| Compound | Space group | System | Method | Remark | Result | lab value |
|---|---|---|---|---|---|---|
| Pd3NaH2 | I4/mmm | - | r²SCAN | - | volume 11.4 Å³/atom | - |
| K2Lu3Zn6Ge4 | P-3m1 | - | r2SCAN, from the Fermi surface | - | mean plasma frequency 2.99 eV | - |
| Ag3Sb | P-3m1 | - | PBEsol | - | phonon-limited resistivity at 300 K 9.5 μΩ cm | Ag3Sb (phase not stated): resistivity = 108 μΩ cm |
| K2SiAs2 | Ibam | - | HSE06 | - | theoretical least direct gap 2.08 eV | - |
| Al2GaNP2 | P3m1 | - | r²SCAN | - | lattice constant a 3.606 Å; lattice constant c 9.008 Å; density 3.267 g/cm³; mean distance to the nearest neighbour 2.154 Å; shortest distance from P to its first shell of neighbours 2.277 Å; longest distance from P to its first shell of neighbours 2.354 Å | - |
| BePtOs2 | P4mm | - | r²SCAN | - | density 19.02 g/cm³; energy above competing phases 202 meV/atom; cohesive energy 6.61 eV/atom; states at Fermi level 0.47 per eV per atom | - |
| ZnBe3CuNi | R3m | - | r²SCAN | - | formation energy -0.15 eV/atom | - |
| MoSCl | F-43m | - | PBE | - | volume 19.6 Å³/atom | - |
| PbC4O4 | P4/mmm | - | HSE06, on the structure from r2SCAN, of the electrons alone, at long wavelengths | - | birefringence in HSE06 0.507; refractive index in HSE06 2.002 | - |
| body-centered cubic Li | - | at 3 GPa | PBE | doubtful | mean linear thermal expansion coefficient at 300 K 21.22 10⁻⁶/K; mean Grüneisen parameter at 300 K 0.694 | Li (Im-3m) at ambient pressure: linear thermal expansion coefficient = 45.1 10⁻⁶/K (298 K), Grüneisen parameter = 0.81 |
| B3 BeSe | - | -3.6% uniaxial strain along [111] | PBEsol | - | static dielectric constant 7.7 | - |
| Ni2BiNaO6 | P312 | - | r²SCAN | - | density 5.56 g/cm³; energy above competing phases 105 meV/atom; cohesive energy 4.08 eV/atom | - |
| Ge4H9Br7 | P1 | - | r2SCAN+D4 | - | theoretical band gap 4.18 eV | - |
| ThCs2I3Cl3 | P3 | - | r²SCAN | - | theoretical band gap 3.67 eV | - |
| zinc-blende GaN | F-43m | - | PBEsol | - | bulk modulus 187 GPa | GaN (hexagonal, P63mc): bulk modulus = 188 GPa |
| Na3NbS4 | I-43m | - | HSE06 | - | theoretical least direct gap 2.66 eV | - |
| CdBe3Te4 | I-42m | - | HSE06 | - | theoretical least direct gap 2.75 eV | - |
| TaSiC2 | R3m | - | PBEsol | - | density of states within about 0.2 eV of the Fermi level 0.383 states/eV per atom; mean Fermi velocity 3.751 10⁵ m/s; shear modulus (Hill average) 92.66 GPa; Young's modulus (Hill average) 242.2 GPa; elastic constant C11 400.6 GPa; elastic constant C12 122.9 GPa | - |
| CrCl | I-4m2 | - | r²SCAN | - | theoretical least direct gap 0.82 eV | - |
| CuK7F9 | R3m | - | r²SCAN | - | density 2.79 g/cm³; energy above competing phases 41 meV/atom; cohesive energy 3.78 eV/atom | - |
| Sn3CaGeTe5 | Cm | - | HSE06 | - | theoretical band gap 0.71 eV | - |
| K2H4Si3B2O12 | Fdd2 | - | HSE06 | - | theoretical least direct gap 7.49 eV | - |
| CaCl2-type CaBr2 | Pnnm | +1.2% biaxial strain in the (100) plane | B3LYP | - | theoretical band gap 6.23 eV | - |
| In2ZnSe2S2 | C2 | - | HSE06 | - | theoretical least direct gap 2.01 eV | - |
| Cu2Cd3Ni2O8 | C2/m | - | r²SCAN | - | largest atomic moment 1.63 μB; magnetisation 0.00 T; lead of parallel spins over the best other order -3 meV per magnetic atom | - |
| PbY3C | Pm-3m | - | r²SCAN | - | net magnetic moment 0.00 μB/atom | - |
| Sn2InAgS4 | C2/m | - | r2SCAN, of the electrons alone, at long wavelengths | - | birefringence 0.359; refractive index 3.324 | - |
| Zr2HfSiO8 | C222 | - | mBJ | doubtful | hole mass (harmonic mean over directions) 3.528 m_e | - |
| Co2BaGe2 | I4/mmm | - | PBE | - | density 6.70 g/cm³; energy above competing phases -40 meV/atom; cohesive energy 4.26 eV/atom; states at Fermi level 0.36 per eV per atom | - |
| MnWB2 | I41md | - | r²SCAN | - | largest atomic moment 2.42 μB; magnetisation 0.00 T; size of the spin polarisation at Fermi level 0.0 %; lead of parallel spins over the best other order -4.5 meV per magnetic atom | - |
| ZrHf2Mg3 | P-3m1 | - | PBEsol | - | density 6.51 g/cm³; states at Fermi level 0.62 per eV per atom | - |
| ZnMn6O7 | R-3m | - | r2SCAN+U | - | net magnetic moment 0.00 μB/atom | - |